DFT results

r2SCAN meta-GGA predicts that LaNaO$_6$Rh$_2$ (110) (Pmn2$_1$) has a surface energy of 1.36 J/m2.